Simulation summary

orthorhombic Sc3Al4 (Immm) was studied in r2SCAN, where its cell volume V (14 atoms) equals 270.1 Å³.
tetragonal MgLi2SiS4 (I-42m) was studied in PBEsol, where its cell volume V equals 315.4 Å³ and its number of atoms in the cell equals 16.
AgBS2 (I-42d) was studied in r2SCAN, where its cell volume V (Z = 4) equals 258.2 Å³ and its volume per atom equals 16.14 Å³.
Within PET-MAD-S 1.6 (machine-learned potential), cubic NaSrHgBi (F-43m) is found to have a cell volume V of 500.1 Å³, a number of formula units Z of 4 and a volume per atom of 31.26 Å³.
tetragonal Rb2AsBr5 (I4mm) was studied in r2SCAN, where its cell volume V equals 591.1 Å³ and its number of formula units Z equals 2.
orthorhombic Sn5STe4 (Imm2) was studied in N12, where its cell volume V equals 618.3 Å³ and its number of formula units Z equals 2.
tetragonal ordered HfTaSe0.75S0.25 (I4mm) was studied in r²SCAN+D3(BJ), where its cell volume V (24 atoms) equals 461.8 Å³.
Within HSE06, hexagonal Y3CuPbS7 (P63) is found to have a cell volume V of 518.8 Å³, a number of atoms in the cell of 24 and a volume per atom of 21.62 Å³.
tetragonal SrHg2In2 (I4/mmm) was studied in PBEsol, where its cell volume V equals 264.7 Å³ and its number of atoms in the cell equals 10.
Within r²SCAN+SOC, Sc2SnSb (Cmcm) is found to have a cell volume V (Z = 4) of 394.4 Å³ and a volume per atom of 24.65 Å³.
monoclinic InGa2N2As (Cm) was studied in r2SCAN, where its cell volume V (Z = 2) equals 191.8 Å³ and its volume per atom equals 15.98 Å³.
hexagonal cerium(III) phosphate was studied in r²SCAN+U, where its cell volume V equals 286.7 Å³ and its number of atoms in the cell equals 18.